We ran r2SCAN on KAsOF4 (100) (space group P21/c) (outermost layer K, subsurface F, from the bulk band edges) and found that its surface ionization potential is 7.80 eV.
When CaY2O4 (100) (space group Fd-3m) (outermost layer half a plane of Ca, subsurface 2 O, from the bulk band edges) is calculated with r2SCAN, the surface ionization potential is 5.31 eV.